DFT results

compound & symmetry & method & ⟨q$_{Bader}$⟩(V) [e] & ⟨q$_{Bader}$⟩(Si) [e] \\
\hline
V5Si3 & I4/mcm & DFT (r2SCAN) & 0.76 & -1.27 \\